First-principles data

CaMg2S3 in P-3m1 by r²SCAN -> unit cell volume (Z = 1) 115.9 Å³
Co₂Pt₂Cu₃ in No. 12 by MACE-MPA-0 (machine-learned potential) -> unit cell volume 182.3 Å³, number of atoms in the cell 14
rock-salt cadmium monoxide by SevenNet-0+D3(BJ) (machine-learned potential) -> unit cell volume 106.9 Å³, number of atoms in the cell 8
UCo₃B₂ in No. 191 by r²SCAN -> unit cell volume (6 atoms) 63.84 Å³
Ca₂AlNbO₆ in No. 225 by B1WC -> unit cell volume 442.4 Å³, number of atoms in the cell 40
Ag2ZnSnS4 in I-4 by r²SCAN -> unit cell volume (16 atoms) 367.7 Å³
CrIn₂Se₂S₂ in No. 74 by r²SCAN -> unit cell volume (28 atoms) 660.9 Å³
LaAlSi₂ in No. 164 by MACE-MPA-0 (machine-learned potential) -> unit cell volume (8 atoms) 173.0 Å³
NbTiN2 in P4/mmm by GGA-PBEsol -> unit cell volume (Z = 1) 39.80 Å³, volume per atom 9.950 Å³
CuIn₂ in No. 225 by GGA-PBEsol -> unit cell volume 245.7 Å³, number of formula units Z 4
RbNa₂HoBr₆ in No. 5 by r2SCAN+rVV10 -> unit cell volume (Z = 2) 722.0 Å³, volume per atom 36.10 Å³
KCuH₂ in No. 122 by GGA-PBEsol -> unit cell volume (Z = 4) 209.2 Å³
Ti4O in Pm-3m by HSEsol -> unit cell volume 68.76 Å³, number of atoms in the cell 5
TaVN2 in Cmc21 by r²SCAN -> unit cell volume 155.5 Å³, number of atoms in the cell 16
BaAu₄In₂ in No. 140 by r²SCAN -> unit cell volume (28 atoms) 657.4 Å³
TaTiAl₆ in No. 65 by RPBE -> unit cell volume (Z = 2) 257.1 Å³, volume per atom 16.07 Å³